Computed values

We ran r²SCAN on LaNi3Ga (Imma, #74) and found that its electrons per atom (filled shells, La 5d) is 2.2, its band centre from the Fermi level (filled shells, La 5d) is -2.61 eV, its electrons per atom (filled shells, La 4f) is 0.2, its band centre from the Fermi level (filled shells, La 4f) is -1.77 eV, its electrons per atom (filled shells, Ni 3d) is 8.9 and its band centre from the Fermi level (filled shells, Ni 3d) is -2.00 eV.
We ran r²SCAN on ZnRuO4 (P2/c) and found that its energy above hull is 45 meV/atom, its cohesive energy is 4.31 eV/atom and its density is 6.01 g/cm³.
When HfTiW (Imma, #74) is calculated with r²SCAN, the colour CIELAB (L*) is 79, the colour CIELAB (a*) is 0.00, the colour CIELAB (b*) is -6 and the colour CIELAB (C*) is 6.
When a vacant O site (Va_O) in La2SiO5 (C2/c, #15) (site 8f at 0.02 0.09 0.89) is calculated with r2SCAN with HSE06 band edges (remark: further charges may be stable), the transition level above valence band (+2/+1) is 3.84 eV, the transition level below conduction band (+2/+1) is 2.44 eV, the transition level above valence band (+1/0) is 4.88 eV, the transition level below conduction band (+1/0) is 1.40 eV, the transition level above valence band (0/-1) is 5.83 eV and the transition level below conduction band (0/-1) is 0.45 eV.
When AuSiAs (C2, #5) (at 300 K) is calculated with r²SCAN, the frequency below which heat is carried (50%) is 45 cm-1 and the frequency below which heat is carried (90%) is 85 cm-1.
When BaNiSn (Pnma, #62) is calculated with r²SCAN, the states at the Fermi level per eV per atom of its element (Ba 5d) is 0.42, the states at the Fermi level per eV per atom of its element (Ni 3d) is 0.72, the states at the Fermi level per eV per atom of its element (Sn 5s) is 0.036 and the states at the Fermi level per eV per atom of its element (Sn 5p) is 0.68.
When zircon LuVO4 (at 600 K) is calculated with r²SCAN, the lattice thermal conductivity (a) is 3.3 W/(m K), the lattice thermal conductivity (b) is 3.3 W/(m K) and the lattice thermal conductivity (c) is 4.0 W/(m K).
We ran r2SCAN+D4 on La3Au3Sb4 (I-43d) and found that its formation energy is -1.10 eV per atom.
We ran r2SCAN with spin–orbit coupling on free carriers (electrons) in Ca3AsBr3 (Pm-3m, #221) and found that its Seebeck coefficient at 300 K (doping 1e+18 per cm³) is -520 μV/K, its Seebeck coefficient at 300 K (doping 1e+19 per cm³) is -324 μV/K, its Seebeck coefficient at 300 K (doping 1e+20 per cm³) is -144 μV/K and its Seebeck coefficient at 300 K (doping 1e+21 per cm³) is -42 μV/K.
We ran phonons alone in r2SCAN, at 300 K on LiCa4Ni3H12 (Im-3m, #229) (spin-orbit: if heavy) and found that its phonon-limited resistivity at 300 K is 9.44 μΩ cm and its mean free path of electrons at 300 K in r2SCAN, with any correction for spin-orbit coupling is 20.3 nm.
We ran r²SCAN on Rh2CuGe (P4/mmm, #123) and found that its field gradient Vzz (Ge) is 4.70 ×10²¹ V/m², its field gradient's asymmetry (Ge) is 0.00, its quadrupole coupling size (Ge) is 22.3 MHz and its highest NQR line (Ge) is 3.72 MHz.
We ran GGA-PBEsol on Ta2Se3 (P21/m, #11) (-2% biaxial strain in the (010) plane) and found that its lowest optical phonon at the zone centre (negative if imaginary) is 81.78 cm⁻¹.
When the (101) facet of CuGaGeTe4 (I-4, #82) (terminated by Te over Ge, from the bulk band edges) is calculated with HSE, the surface electron affinity is 4.79 eV.
When InGaV2O6 (P-1) is calculated with r2SCAN+U, the formation energy is -2.23 eV per atom.
We ran DFT-LDA on NaCl-type BaTe and found that its formation energy is -1.81 eV per atom. In the lab, it shows a formation enthalpy of -269.6 kJ/mol.
We ran r²SCAN on La2Pt3Al4Ge (P-4m2, #115) and found that its width of hyperbolic range is 0.00 eV and its mean interband ε2 from 800 to 2500 nm is 40.